Simulation summary

DFT (r2SCAN) run on InPtSr (space group Pnma, No. 62), neutral vacancy on the Pt sublattice, Pt-rich finished: E_form = 1.97 eV
rev-vdW-DF2 run on Ac2SiBr2 (space group P-3m1), sheet, 2 layers finished: valence band maximum below the vacuum level = 4.79 eV
DFT (r2SCAN) run on IrInCa₂O₆ (space group P2₁/c, No. 14) finished: linear pressure coefficient of Eg = -7.2 meV/GPa, theoretical volume deformation potential of the band gap aV = 1.17 eV, theoretical slope of the minimum direct gap vs. ln(V/V0) = 1.12 eV, d(log moment)/d(log volume) = 0.22, inverse volume compressibility = 161 GPa
r2SCAN+SOC run on BaGeTeO₆ (space group P-6c2, No. 188), electrons in the conduction band finished: thermoelectric power (TEP) at 300 K with doping of 1e+18 per cubic centimetre = -405 μV/K, thermoelectric power (TEP) at 300 K with doping of 1e+19 per cubic centimetre = -214 μV/K, thermoelectric power (TEP) at 300 K with doping of 1e+20 per cubic centimetre = -75 μV/K
DFT (r2SCAN) run on CuLu₃O₆ (space group P-1, No. 2), at T = 300 K finished: a-axis lattice thermal conductivity of a single 100 nm grain = 4.7 W/mK, lattice contribution to the thermal conductivity along b within one grain of size 100 nm = 3.9 W/mK, κL ∥ c (within one 100 nm grain) = 3.7 W/mK
DFT (r2SCAN) run on silicon disulfide (SiS₂) (space group P4₂/nmc, No. 137) finished: shear modulus G = 18 GPa, Young's modulus of elasticity = 45 GPa
MACE-MPA-0 (machine-learned potential) run on Zr2NbTiSi4 (space group Pm) finished: lowest optical-branch frequency at the BZ center (negative for an imaginary mode) = 126.0 cm^-1
DFT (r2SCAN) run on Ag2V2O7 (space group C2/m) finished: effective hole mass parallel to b = 1.8 m0, effective mass of holes at an angle of 21° to [101] = 5.0 m0, effective mass of holes at an angle of 5° to [10−1] = 12 m0